Calculated properties

ordered Mg₀.₂₅Hg₀.₇₅S₀.₇₅Se₀.₂₅ (space group R3m) by PET-OMat-S (machine-learned potential) -> unit cell volume (hexagonal axes) 644.6 Å³, number of atoms in the cell 24, volume per atom 26.86 Å³
Y₂IrGe₂ (space group C2/m) by DFT-r2SCAN -> cell volume (Z = 4) 414.6 Å³
Cd₂Sn₂SbP₃ (space group C2) by r²SCAN+rVV10 -> volume of the unit cell 436.2 Å³, number of formula units Z 2
Sc₃ZrC₃O (space group Pmmm) by DFT-r2SCAN -> conventional cell volume 99.36 Å³, number of atoms in the cell 8
FeZn3 (space group I4/mmm) by DFT-r2SCAN -> unit-cell volume (Z = 2) 105.9 Å³, volume per atom 13.24 Å³
Sr4Bi2O (space group I4mm) by DFT-r2SCAN -> volume of the unit cell (Z = 2) 445.9 Å³, volume per atom 31.85 Å³
anti-ReO3 tricopper nitride by DFT-PBEsol -> cell volume V 53.32 Å³, number of formula units Z 1, volume per atom 13.33 Å³
WC-type niobium(III) nitride by DFT-PBEsol -> cell volume 21.28 Å³, number of atoms in the cell 2
WRuN2 (space group P63/mmc) by PET-MAD-S 1.6 (machine-learned potential) -> cell volume V 79.67 Å³, number of formula units Z 2, volume per atom 9.959 Å³
Sr₁₀Bi₄O₃ (space group I4/mmm) by DFT-r2SCAN -> unit cell volume (Z = 2) 1004 Å³
Sr3Cu2O5 (space group Immm) by DFT-PBEsol -> unit cell volume (Z = 2) 275.3 Å³, volume per atom 13.77 Å³
NaPt3O6 (space group Cmmm) by DFT-PBEsol -> unit cell volume 229.6 Å³, number of formula units Z 2
SrAlSi (space group P-6m2) by PET-OMat-S (machine-learned potential) -> cell volume V 74.77 Å³, number of atoms in the cell 3
HgAl₂Te₄ (space group I-4) by DFT-PBEsol -> unit cell volume (Z = 2) 443.5 Å³
B₃SbAs₂ (space group Imm2) by PET-OMAD-S (machine-learned potential) -> cell volume V 179.0 Å³, number of atoms in the cell 12
ordered LaI₀.₅Cl₂.₅ (space group Cm) by r²SCAN+rVV10 -> volume of the conventional unit cell (16 atoms) 570.1 Å³, volume per atom 35.63 Å³
ferroelectric lithium metaniobate by DFT-PBEsol -> cell volume V (hexagonal axes) 315.2 Å³, number of formula units Z 6
Pt₄SiGe (space group P-6m2) by DFT-PBEsol -> unit cell volume 89.72 Å³, number of formula units Z 1
TaNbSnO6 (space group C2) by DFT-PBEsol -> unit cell volume 464.0 Å³, number of atoms in the cell 36, volume per atom 12.89 Å³
C₁₁H₅F₄NO (space group P-1) by r²SCAN+rVV10 -> volume of the unit cell 434.7 Å³, number of formula units Z 2, volume per atom 9.880 Å³
Nd₇Ni₅In₆Ge₃ (space group P-6) by DFT-PBE -> cell volume V 470.2 Å³, number of formula units Z 1, volume per atom 22.39 Å³
Zr3Co5Si (space group P-3m1) by DFT-PBEsol -> unit cell volume (18 atoms) 239.6 Å³
Mo3Zn3N (space group Fd-3m) by DFT-r2SCAN -> unit cell volume (112 atoms) 1426 Å³
Sr5Bi2OS (space group P4/mmm) by DFT-PBEsol -> unit-cell volume (Z = 1) 276.3 Å³
BaZrSb₂O₈ (space group P-3m1) by DFT-HSE06 -> cell volume V 217.0 Å³, number of formula units Z 1, volume per atom 18.08 Å³
Au₃Si (space group Pmm2) by DFT-PBEsol -> volume of the conventional unit cell 67.65 Å³, number of atoms in the cell 4
Sn₃S₄ (space group Pm-3m) by DFT-r2SCAN -> volume of the unit cell 165.9 Å³, number of formula units Z 1
Cu₂ZrWO₆ (space group R-3) by DFT-PBE -> unit cell volume (hexagonal axes, 30 atoms) 346.1 Å³
SrLaZn₂Si₂ (space group P-3m1) by optB88-vdW -> conventional cell volume 140.7 Å³, number of formula units Z 1, volume per atom 23.44 Å³
RbKNbBr6 (space group P-31c) by r²SCAN+rVV10 -> cell volume V 670.1 Å³, number of atoms in the cell 18
YRu₂Al₂B (space group P4/mmm) by DFT-r2SCAN -> cell volume (Z = 1) 94.80 Å³
K4Te3Se (space group Pm) by DFT-PBEsol -> conventional cell volume 259.9 Å³, number of formula units Z 1, volume per atom 32.49 Å³